With r²SCAN, we obtain for CaScNi2P2 (P-3m1) a shear modulus G of 58.8 GPa, an E of 151 GPa, a Poisson's ratio ν of 0.28, a density of 4.52 g/cm3, a B of 110 GPa and an A^U of 0.29.
Calculations on a random alloy of Hf0.733Ti0.267S3 (P21/m) with HSE06 yield a band gap from the valence band maximum to the conduction band edge near k = (0.2, 0, −0.05) of 1.90 eV, a band gap to the lowest conduction band at (0.5, 0, 0) on the Brillouin zone boundary of 2.12 eV and a band gap to the lowest conduction band at (0.5, 0, −0.5) on the Brillouin zone boundary of 2.13 eV.
Calculations on C6HN2OS4 (Fdd2) with HSE06 yield a theoretical band gap in one spin channel of 1.83 eV.
Calculations on Al on Sn's site in Cu2HgSnTe2Se2 (C2) (in the growth that favours it most) with r²SCAN+rVV10 with HSE06 band edges yield a defect formation energy at the valence band maximum (q = 0) of 0.71 eV and a defect formation energy at the valence band maximum (q = -1) of 0.75 eV.
Calculations on Sn2Ge3SiN8 (R3m) (-1.5% axial strain in the [0001] direction) with r²SCAN yield a mean ε_trans of 0.284 %.
With r²SCAN+SOC, we obtain for Ga3AsTeSe2 (Cm) (remark: The undoped crystal's own electrons and holes change the coefficient by 10 μV/K or more up to 10¹⁸ per cm³ at 600 K and up to 10¹⁹ at 900 K, and the second set's often at heavier doping and lower temperature too. Those values, of which some even have their sign reversed, hang on the gap, and on giving electrons and holes the same relaxation time. r2SCAN usually makes a gap too narrow. HSE06 gives these bands a gap of 0.85 eV) a σ/τ (no doping, third principal direction, T = 300 K) of 0.00019 ×10¹⁸ per Ω m s, a σ/τ (no doping, third principal direction, T = 600 K) of 0.031 ×10¹⁸ per Ω m s and a σ/τ (no doping, third principal direction, T = 900 K) of 0.20 ×10¹⁸ per Ω m s.
Calculations on KNiMoO4F (C2/c) with r²SCAN yield a density of 3.99 g/cm3, an energy above the convex hull of competing phases of 10 meV atom⁻¹ and an E_coh per atom of 5.06 eV/atom.
As measured, Mn2Al3 (phase not stated) has a band gap of 0 eV (metallic, no gap). With r²SCAN+DMFT at 600 K with a fixed double counting, paramagnetic, we obtain for Mn2Al3 (I4/mmm) (double counting: fixed, bands: r2scan, kelvin: 600) an energy gap from paramagnetic DMFT of 0.0 eV, a largest long-lived local moment along one axis in paramagnetic DMFT of 2.30 μ_B and a largest instantaneous local magnetic moment along one axis from DMFT of 2.78 μ_B.